{"compound": "ZnBeSe2", "space_group": "Cm", "method": "r2SCAN meta-GGA", "remark": "signs depend on the cell's orientation", "Pockels coefficient r51 [pm/V]": -0.49, "Pockels coefficient r21 [pm/V]": 0.38, "Pockels coefficient r62 [pm/V]": 0.36, "Pockels coefficient r13 [pm/V]": -0.33}
{"compound": "TaSb3O8", "space_group": "Pc", "method": "r2SCAN meta-GGA", "remark": "signs depend on the cell's orientation", "Pockels coefficient r23 [pm/V]": -4.04, "Pockels coefficient r13 [pm/V]": 3.42, "Pockels coefficient r53 [pm/V]": 3.35, "Pockels coefficient r42 [pm/V]": -2.64, "Pockels coefficient r51 [pm/V]": 1.60, "Pockels coefficient r62 [pm/V]": 1.15}
{"compound": "W2MoSe4S2", "space_group": "P3m1", "method": "r2SCAN and r2SCAN+rVV10", "remark": "signs depend on the cell's orientation", "Pockels coefficient r33 [pm/V]": 0.60, "Pockels coefficient r22 [pm/V]": 0.39, "Pockels coefficient r51 [pm/V]": -0.21, "Pockels coefficient r13 [pm/V]": -0.07}
{"compound": "AgAlGeO4", "space_group": "I-4", "method": "r2SCAN meta-GGA", "remark": "signs depend on the cell's orientation", "Pockels coefficient r13 [pm/V]": 2.48, "Pockels coefficient r51 [pm/V]": 1.25, "Pockels coefficient r63 [pm/V]": -0.42, "Pockels coefficient r41 [pm/V]": -0.41}
{"compound": "CaZn7O8", "space_group": "P3m1", "method": "r2SCAN meta-GGA", "remark": "signs depend on the cell's orientation", "Pockels coefficient r33 [pm/V]": 3.65, "Pockels coefficient r51 [pm/V]": -1.03, "Pockels coefficient r13 [pm/V]": -0.99, "Pockels coefficient r22 [pm/V]": 0.53}
{"compound": "Se2S", "space_group": "C2", "method": "r2SCAN and r2SCAN+rVV10", "remark": "signs depend on the cell's orientation", "Pockels coefficient r52 [pm/V]": 0.74, "Pockels coefficient r41 [pm/V]": 0.74}
{"compound": "Ba2ScO3F", "space_group": "I4mm", "method": "r2SCAN meta-GGA", "remark": "signs depend on the cell's orientation", "Pockels coefficient r33 [pm/V]": -3.48, "Pockels coefficient r51 [pm/V]": -1.88, "Pockels coefficient r13 [pm/V]": -1.18}
{"compound": "La4As2O4S5", "space_group": "P1", "method": "r2SCAN meta-GGA", "remark": "signs depend on the cell's orientation", "Pockels coefficient r41 [pm/V]": 0.31, "Pockels coefficient r52 [pm/V]": 0.27, "Pockels coefficient r31 [pm/V]": -0.26, "Pockels coefficient r62 [pm/V]": -0.24, "Pockels coefficient r42 [pm/V]": 0.11, "Pockels coefficient r53 [pm/V]": -0.01}